Computed values

| Crystal | Space group | System | Functional | Remark | Result |
|---|---|---|---|---|---|
| Au6Pd2Hf | #12 | - | DFT-r2SCAN | - | field gradient Vzz (Hf) 6.09 ×10²¹ V/m²; quadrupole coupling size (Hf) 496 MHz; highest NQR line (Hf) 104 MHz; field gradient Vzz (Pd) -4.40 ×10²¹ V/m²; field gradient's asymmetry (Pd) 0.07 |
| ScGeBiTe4 | R3m | sheet, 1 layer | r²SCAN+rVV10 | - | cleavage energy 0.38 J/m² |
| In2BaP2 | #11 | CB electrons | r²SCAN + SOC | The undoped crystal's own electrons and holes change the coefficient by 10 μV/K or more up to 10¹⁸ per cm³ at 900 K, and the second set's often at heavier doping and lower temperature too. Those values hang on the gap, and on giving electrons and holes the same relaxation time. r2SCAN usually makes a gap too narrow. HSE06 gives these bands a gap of 0.96 eV | highest power factor over relaxation time (300 K) 4.5 ×10¹⁰ W/(m K² s); highest power factor over relaxation time (600 K) 11 ×10¹⁰ W/(m K² s); highest power factor over relaxation time (900 K) 17 ×10¹⁰ W/(m K² s) |
| half-Heusler FeTiSb | - | - | DFT-r2SCAN | - | shear modulus 64.7 GPa; Young's modulus 160 GPa; Poisson ratio 0.24; density 6.94 g/cm³; hydrostatic bulk modulus 102 GPa; universal anisotropy index 0.01 |
| V10Si6B | #162 | - | DFT-r2SCAN | - | unscreened plasma energy of free electrons 2.72 eV; least unscreened plasma energy over polarisations 2.67 eV; lowest plasmon 20.68 eV; sunlight absorbed by an opaque piece 43 %; daylight through a 10 nm film 22 %; width of hyperbolic range 0.00 eV |
| Co(ClO4)2 | R-3 | - | r²SCAN+rVV10 | - | calculated layer band gap 1.85 eV; calculated layer least direct gap within one spin 1.91 eV |
| Ga2MgTe4 | #111 | - | DFT-r2SCAN | - | lowest optical phonon at the zone centre (negative if imaginary) 57.94 cm⁻¹ |
| MnBr2 | R-3m | - | r²SCAN+U+rVV10 | - | layer net moment 5 μB per formula unit; layer thickness between outermost nuclei 3.04 Å; layer strain when freed 0.0 %; layer spacing in the crystal 6.26 Å; shortest contact between layers 3.92 Å |
| InCsBr3 | #2 | - | PET-OMAD-S (machine-learned potential) | - | shear modulus (Hill average) 4.59 GPa; Young's modulus (Hill average) 11.80 GPa; Poisson's ratio (Hill average) 0.286; longitudinal speed of sound in a polycrystal 1.985 km/s; transverse speed of sound in a polycrystal 1.086 km/s; elastic Debye temperature 104.0 K |
| Hg3UCl6 | C2/c | - | r²SCAN+rVV10 | - | calculated band gap with spin-orbit coupling 0.10 eV |
| Pd17Ba2 | #166 | - | DFT-r2SCAN | - | colour CIELAB (L*) 80; colour CIELAB (a*) 1; colour CIELAB (b*) 6; colour CIELAB (C*) 6 |
| BeTe(110)/monoclinic Al2O3(100) | - | - | r²SCAN+rVV10 | - | work of separation 0.25 J/m²; shortest distance across 3.38 Å; interface dipole -0.35 eV |